First-principles data

| Formula | Symmetry | System | Method | Result |
|---|---|---|---|---|
| C5H4O2N4 | P-1 | C-on-N antisite defect (C_{N}) | the study of a defect (r2SCAN+rVV10, against HSE06's band edges) | ΔHf of the defect at EF = E_VBM + Eg/2 in its most favorable growth limit -0.83 eV |
| CsZnScSeS2 | Cmc21 | P on S's site | the study of a defect (r2SCAN, against HSE06's band edges, with one trapped carrier's self-interaction removed) | ΔHf of the defect at EF = E_VBM + Eg/2 in its most favorable growth limit 0.59 eV |
| HoSeBr | Pmmn | interstitial Li | the study of a defect (r2SCAN+rVV10, against HSE06's band edges) | ΔHf of the defect at EF = E_VBM + Eg/2 in its most favorable growth limit -0.67 eV; interstitial formation energy at mid-gap (elemental reference) -1.87 eV |
| SrSbSe2F | P4/nmm | interstitial Na atom (Na_{i}) | the study of a defect (r2SCAN+rVV10, against HSE06's band edges) | ΔHf of the defect at EF = E_VBM + Eg/2 in its most favorable growth limit 0.53 eV; interstitial formation energy at mid-gap (elemental reference) -1.48 eV |
| Ga2AlTe3 | C2/m | Sb on Te's site | the study of a defect (r2SCAN+rVV10, against HSE06's band edges) | ΔHf of the defect at EF = E_VBM + Eg/2 in its most favorable growth limit 0.44 eV |
| As2Te2Se | R-3m | interstitial Fe atom (Fe_{i}) | the study of a defect (r2SCAN+rVV10, against HSE06's band edges) | ΔHf of the defect at EF = E_VBM + Eg/2 in its most favorable growth limit 1.60 eV; interstitial formation energy at mid-gap (elemental reference) 0.99 eV |
| AlGa7Sb8 | F-43m | interstitial H atom (H_{i}) | the study of a defect (r2SCAN+rVV10, against HSE06's band edges) | ΔHf of the defect at EF = E_VBM + Eg/2 in its most favorable growth limit 1.87 eV |